Calculated properties

r2SCAN+rVV10 gives a-(SiO2)0.5(BaO)0.33(TiO2)0.17 (remark: a learned potential made the glass; this method failed its lab check; its conductivities tend to be low) an Allen–Feldman thermal conductivity κAF at 300 K of 0.567 W/(m·K) and a thermal diffusivity D at T = 300 K of 0.303 mm²/s. r2SCAN+rVV10 predicts that a-(SnO2)0.658(In2O3)0.208(Al2O3)0.134 (remark: a learned potential made the glass; this method failed its lab check; its conductivities tend to be low) has an Allen–Feldman thermal conductivity κAF at 300 K of 0.787 W/(m·K) and a thermal diffusivity D at T = 300 K of 0.320 mm²/s. r2SCAN+rVV10 predicts that a-Si0.65Al0.21Zr0.14O0.74N0.77 (remark: a learned potential made the glass; this method failed its lab check; its conductivities tend to be low) has an Allen–Feldman thermal conductivity κAF at 300 K of 1.07 W/(m·K) and a thermal diffusivity D at T = 300 K of 0.500 mm²/s. r2SCAN+rVV10 gives a-Hf0.65Ba0.35O0.986N0.443 (remark: a learned potential made the glass; this method failed its lab check; its conductivities tend to be low) an Allen–Feldman thermal conductivity κAF at 300 K of 0.565 W/(m·K) and a thermal diffusivity D at T = 300 K of 0.281 mm²/s. r2SCAN+rVV10 predicts that a-B61C21N18 (density 2.033 g/cm³) (remark: a learned potential made the glass; this method failed its lab check; its conductivities tend to be low) has an Allen–Feldman thermal conductivity κAF at 300 K of 1.44 W/(m·K) and a thermal diffusivity D at T = 300 K of 0.719 mm²/s. r2SCAN+rVV10 predicts that amorphous Si95Ti5 oxide (remark: a learned potential made the glass; the cells have voids; this method failed its lab check; its conductivities tend to be low) has an Allen–Feldman thermal conductivity κAF at 300 K of 0.935 W/(m·K) and a thermal diffusivity D at T = 300 K of 0.574 mm²/s. r2SCAN+rVV10 predicts that a-As9Sb19Se72 (remark: a learned potential made the glass; this method failed its lab check; its conductivities tend to be low) has an Allen–Feldman thermal conductivity κAF at 300 K of 0.148 W/(m·K) and a thermal diffusivity D at T = 300 K of 0.112 mm²/s. r2SCAN+rVV10 predicts that a-As29Se71 (remark: a learned potential made the glass; this method failed its lab check; its conductivities tend to be low) has an Allen–Feldman thermal conductivity κAF at 300 K of 0.144 W/(m·K) and a thermal diffusivity D at T = 300 K of 0.109 mm²/s. r2SCAN+rVV10 predicts that a-(SiO2)0.66(BaO)0.34 (remark: a learned potential made the glass; this method failed its lab check; its conductivities tend to be low) has an Allen–Feldman thermal conductivity κAF at 300 K of 0.538 W/(m·K) and a thermal diffusivity D at T = 300 K of 0.304 mm²/s. r2SCAN+rVV10 predicts that a-Sn15Ge20As30Te35 (remark: a learned potential made the glass; this method failed its lab check; its conductivities tend to be low) has an Allen–Feldman thermal conductivity κAF at 300 K of 0.157 W/(m·K) and a thermal diffusivity D at T = 300 K of 0.117 mm²/s. r2SCAN+rVV10 gives amorphous Zr53Ta47 oxide (remark: a learned potential made the glass; this method failed its lab check; its conductivities tend to be low) an Allen–Feldman thermal conductivity κAF at 300 K of 0.839 W/(m·K) and a thermal diffusivity D at T = 300 K of 0.351 mm²/s.